Computed values

Sr2FeAlO6 (Fm-3m); DFT-r2SCAN; cell volume: 428.8 Å³; number of atoms in the cell: 40